Task: estimate the DFT-r2SCAN result for CrCo (space group P4/mmm, no. 123).
Answer: cell volume V (2 atoms) 21.01 Å³ and volume per atom 10.50 Å³

Task: estimate the DFT-PBEsol result for NaInSeTe (space group C2/m, no. 12).
Answer: volume of the unit cell 441.8 Å³, number of atoms in the cell 16 and volume per atom 27.62 Å³

Task: estimate the PET-OMAD-S (machine-learned potential) result for TaAl2 (space group P6/mmm, no. 191).
Answer: volume of the conventional unit cell (Z = 1) 47.82 Å³

Q: What does DFT-HSE06 give for MgGaP (space group P4/nmm, no. 129)?
A: The unit cell volume (Z = 2) is 116.8 Å³.

Q: What does DFT-r2SCAN give for Lu3Mg2CrS8 (space group R-3m, no. 166)?
A: The unit cell volume (hexagonal axes) is 936.2 Å³ and the number of formula units Z is 3.

Task: estimate the GFN1-xTB (tight binding) result for Ga3PAs2 (space group C2/c, no. 15).
Answer: cell volume 459.9 Å³, number of atoms in the cell 24 and volume per atom 19.16 Å³

Task: estimate the DFT-r2SCAN result for InOF (space group Fddd, no. 70).
Answer: unit cell volume (48 atoms) 605.8 Å³ and volume per atom 12.62 Å³

Task: estimate the DFT-r2SCAN result for AgVS2 (space group P63/mmc).
Answer: unit cell volume (8 atoms) 139.8 Å³ and volume per atom 17.47 Å³

Task: estimate the MACE-MPA-0 (machine-learned potential) result for Ir4SiGe3 (space group I4mm, no. 107).
Answer: volume of the unit cell 242.7 Å³ and number of formula units Z 2

Q: What does DFT-r2SCAN give for Ba4CaH4(CN2)3 (space group P4/mbm)?
A: The unit cell volume (36 atoms) is 600.8 Å³.

Task: estimate the r2SCAN+rVV10 result for K2PtBr6 (space group I4/m).
Answer: volume of the unit cell 530.3 Å³ and number of atoms in the cell 18

Task: estimate the PET-OMat-S (machine-learned potential) result for PtTiSi2 (space group Pmn2_1, no. 31).
Answer: conventional cell volume (8 atoms) 124.6 Å³

Q: What does DFT-PBEsol give for palmierite-type Ba3V2O8?
A: The cell volume V (hexagonal axes) is 608.6 Å³ and the number of formula units Z is 3.

Task: estimate the DFT (LDA) result for Ga4TeSe2S (space group P3m1).
Answer: unit-cell volume 192.2 Å³, number of atoms in the cell 8 and volume per atom 24.03 Å³

Q: What does DFT-r2SCAN give for Pd2HfIn (space group Fm-3m)?
A: The volume of the unit cell is 279.8 Å³ and the number of atoms in the cell is 16.

Q: What does PET-MAD-S 1.6 (machine-learned potential) give for Na2HgSnSSe3 (space group Cm, no. 8)?
A: The volume of the conventional unit cell is 477.4 Å³, the number of formula units Z is 2 and the volume per atom is 29.84 Å³.

Q: What does rev-vdW-DF2 give for GeCl2 (space group Pbcn)?
A: The unit cell volume (12 atoms) is 334.0 Å³.

Q: What does rev-vdW-DF2 give for InAsSe3 (space group Cmc2_1, no. 36)?
A: The unit cell volume is 497.6 Å³ and the number of atoms in the cell is 20.

Task: estimate the r2SCAN+rVV10 result for Rb2CrCl4F2 (space group I4/mmm, no. 139).
Answer: volume of the conventional unit cell (Z = 2) 433.1 Å³

Q: What does r2SCAN+U give for Gd2Ni2O5 (space group P-1)?
A: The unit cell volume is 905.0 Å³, the number of formula units Z is 8 and the volume per atom is 12.57 Å³.

Task: estimate the WC result for CaZnSe2 (space group R-3m, no. 166).
Answer: unit cell volume (hexagonal axes, Z = 3) 264.2 Å³ and volume per atom 22.01 Å³

Task: estimate the MACE-MPA-0 (machine-learned potential) result for PdNi3Ge2Si2 (space group Pm).
Answer: conventional cell volume (Z = 1) 108.1 Å³ and volume per atom 13.52 Å³

Task: estimate the rev-vdW-DF2 result for MoZrSe4 (space group P-6m2, no. 187).
Answer: conventional cell volume (Z = 1) 136.5 Å³

Task: estimate the DFT-r2SCAN result for Mg63Zn8SiN48 (space group P3).
Answer: cell volume (120 atoms) 1484 Å³ and volume per atom 12.37 Å³

Q: What does PET-OMat-S (machine-learned potential) give for Sn2GeC5 (space group P3m1, no. 156)?
A: The unit cell volume is 207.1 Å³ and the number of formula units Z is 2.

Task: estimate the PET-OMat-S (machine-learned potential) result for Cr3CN (space group Cmcm, no. 63).
Answer: unit cell volume 176.1 Å³ and number of formula units Z 4

Task: estimate the mBEEF result for InMnVF6 (space group P312, no. 149).
Answer: volume of the conventional unit cell 154.1 Å³ and number of atoms in the cell 9

Q: What does DFT-PBE give for Li2Rh2Be15 (space group P-6m2, no. 187)?
A: The cell volume (Z = 1) is 172.9 Å³.

Task: estimate the DFT-r2SCAN result for Bi2O3 (space group I2_13, no. 199).
Answer: unit cell volume 1449 Å³ and number of formula units Z 16

Task: estimate the EAM (force field) result for TaAl (space group P6_3/mmc, no. 194) (remark: doubtful: it relaxed to a cell whose proportions differ from the given one's by over 8%).
Answer: cell volume (Z = 2) 70.29 Å³

Task: estimate the DFT-r2SCAN result for MnFe2Se4 (space group I-42m).
Answer: volume of the unit cell 338.9 Å³ and number of formula units Z 2

Task: estimate the optPBE-vdW result for Ta5In3 (space group Cmmm, no. 65).
Answer: volume of the conventional unit cell 310.7 Å³ and number of atoms in the cell 16